monoclinic As<sub>3</sub>Ga<sub>2</sub>In (#9), p-type conduction by HSE06 + spin-orbit coupling → Seebeck coefficient at room temperature and a carrier concentration of 1e+18 cm⁻³ 432 μV K⁻¹, Seebeck coefficient at room temperature and a carrier concentration of 1e+19 cm⁻³ 241 μV K⁻¹, Seebeck coefficient at room temperature and a carrier concentration of 1e+20 cm⁻³ 96 μV K⁻¹, Seebeck coefficient at room temperature and a carrier concentration of 1e+21 cm⁻³ 38 μV K⁻¹
monoclinic AlCuSSe (#9), negative charge carriers (e⁻) by HSE06 + spin-orbit coupling → Seebeck coefficient at room temperature and a carrier concentration of 1e+18 cm⁻³ -289 μV K⁻¹, Seebeck coefficient at room temperature and a carrier concentration of 1e+19 cm⁻³ -118 μV K⁻¹, Seebeck coefficient at room temperature and a carrier concentration of 1e+20 cm⁻³ -56 μV K⁻¹